Calculated properties

Crystal  Symmetry  System  Functional  Result
CuCrO<sub>2</sub>  #166  (01-15) surface, half a plane of Cu termination above CrO<sub>2</sub>  r2SCAN+U  m<sub>loc</sub> of the uppermost Cr sites 2.36 Bohr magnetons
Co<sub>3</sub>Cr<sub>4</sub>(PO<sub>4</sub>)<sub>6</sub>  #2  (010) surface, CrO<sub>3</sub> termination above P  r2SCAN+U  m<sub>loc</sub> of the uppermost Cr sites 2.31 Bohr magnetons; m<sub>loc</sub> of the uppermost Co sites 2.54 Bohr magnetons
magnetite (Fe<sub>3</sub>O<sub>4</sub>)  #227  (100) surface, half a plane of Fe termination above Fe<sub>2</sub>O<sub>4</sub>  DFT (r2SCAN)  m<sub>loc</sub> of the uppermost Fe sites 2.85 Bohr magnetons
rhombohedral FeF<sub>3</sub>  #167  (11-20) surface, 2 F termination above F  r2SCAN+U  m<sub>loc</sub> of the uppermost Fe sites 3.83 Bohr magnetons
V<sub>2</sub>Pd<sub>3</sub>  #139  (001) surface, Pd termination above V  DFT (r2SCAN)  m<sub>loc</sub> of the uppermost V sites 1.66 Bohr magnetons
WMoO<sub>4</sub>  #2  (100) surface, half a plane of Mo termination above O  DFT (r2SCAN)  m<sub>loc</sub> of the uppermost Mo sites 0.96 Bohr magnetons
perovskite KNiF<sub>3</sub>  #221  (210) surface, half a plane of KF termination above NiF<sub>2</sub>  r2SCAN+U  m<sub>loc</sub> of the uppermost Ni sites 1.66 Bohr magnetons
Mg2V4O9  C2/c  (110) surface, ending in half a plane of Mg2O3 over V2O3  DFT (r2SCAN)  m<sub>loc</sub> of the uppermost V sites 0.93 Bohr magnetons